DFT results

r2SCAN+rVV10 predicts that triclinic AgSe4TlU [P-1, no. 2] has a magnetic moment of 1.57 μB/formula unit. r2SCAN+U gives MoO3 [Ima2] a net moment per formula unit of 0.00 μB. r2SCAN+rVV10 predicts that orthorhombic CrMnRb2S4 [Fddd, no. 70] has a total magnetic moment of 0.00 μB per formula unit. hybrid DFT (HSE06) predicts that tetragonal Cd4Se5Zn [I-4, no. 82] has a total spin moment per formula unit of 0.00 μB. DFT (r2SCAN) predicts that tetragonal Zn2TiO4 (zinc orthotitanate) [P4122, no. 91] has a net magnetic moment of 0.00 μB/formula unit. DFT (PBEsol) predicts that trigonal Cs2UCl6 (cesium hexachlorouranate(IV)) [P-3m1, no. 164] has a net magnetic moment of 2.00 μB/formula unit. SCAN predicts that cubic zinc telluride has a total magnetic moment per formula unit of 0.00 μB. DFT (PBEsol) predicts that Ti3Cu5 [P4/mmm] (remark: another spin order may be lower) has a total magnetic moment per formula unit of 1.08 μB. vdW-DF-cx predicts that orthorhombic Fe4O5 [Cmcm, no. 63] (remark: in its own antiferromagnetic order) has a magnetic moment per formula unit of 0.00 μB. DFT (r2SCAN) gives tetragonal NaO8PuSW [I-4, no. 82] a total magnetization per formula unit of 5.00 μ_B. DFT (r2SCAN) predicts that cubic Ga4In3Ni3 [Im-3m, no. 229] has a total spin moment of 0.00 μB/formula unit. DFT (r2SCAN) predicts that rhombohedral Ag3Cr8Se16Zn [R3m, no. 160] has a magnetic moment per formula unit of 21.85 μB. rev-vdW-DF2 gives orthorhombic Te2Br (ditellurium bromide) [Cmmm, no. 65] a net moment per formula unit of 0.00 μB. DFT (r2SCAN) predicts that Li3SrC16(BO3) [P-6m2] has a magnetic moment per formula unit of 0.00 μB. DFT (r2SCAN) predicts that cubic Ca3MgO [Pm-3m, no. 221] has a magnetic moment of 0.00 μB per formula unit. DFT (r2SCAN) gives FeNi2HgN [P4/mmm] (remark: another spin order may be lower) a magnetic moment of 2.80 μB per formula unit. DFT (r2SCAN) predicts that triclinic Cu7MgO14Rh6 [P-1, no. 2] (remark: the magnetic order is undecided) has a net moment per formula unit of 1.00 μB. HSE12s gives tetragonal Al3Co4Fe [P4/mmm, no. 123] a total magnetic moment of 10.19 μB/formula unit. DFT (r2SCAN) gives gamma′-Fe2NNi2 a magnetic moment of 6.77 μB per formula unit. hybrid DFT (HSE06) predicts that tetragonal Ba2Bi2Ca2S [I4/mmm, no. 139] has a total magnetic moment of 0.00 μB/formula unit. DFT (LDA) predicts that YMn2B2 [I4/mmm] (remark: other calculations of this phase find no net moment) has a total spin moment per formula unit of 1.52 μB. DFT (r2SCAN) gives orthorhombic C2Fe3Ni3Zn2 [Fmmm, no. 69] (remark: another spin order may be lower) a total magnetization per formula unit of 7.03 μ_B. DFT (PBEsol) gives tetragonal CoCu [P4/nmm, no. 129] (remark: another spin order may be lower) a total magnetic moment of 1.62 μB per formula unit. AM05 gives orthorhombic BaO6Ru2Sr [Imm2, no. 44] (remark: another spin order may be lower) a magnetic moment of 3.21 μB per formula unit.